DFT results

Compound, Symmetry, Functional, Result
LuSc3In4, I4/mmm, r2SCAN, unit cell volume 366.0 Å³; number of formula units Z 2
Mn4GaAlC2, P-6m2, PBEsol, unit cell volume 85.77 Å³; number of atoms in the cell 8; volume per atom 10.72 Å³
monoclinic Sr3CaTi4O12, C2, r2SCAN, unit cell volume 470.4 Å³; number of formula units Z 2
PbHg4Se4Te, I-4m2, HISS, unit cell volume (20 atoms) 639.0 Å³